## FeMnB8 in P2/m, #10
r2SCAN results
remark: another spin order may be lower
net magnetic moment: 0.52 μB per formula unit

## RuTiSr2O6 in I4/m, #87
PBEsol results
total magnetic moment: 1.97 μB per formula unit